Calculated properties

[DFT (r2SCAN)] Ba4B2ON4 in Cmce: heat capacity C_v at 50 K = 75 J/(mol K), heat capacity C_v at 100 K = 141 J/(mol K), heat capacity C_v at 200 K = 192 J/(mol K), heat capacity C_v at 298 K = 216 J/(mol K), heat capacity C_v at 600 K = 248 J/(mol K), heat capacity C_v at 1000 K = 262 J/(mol K)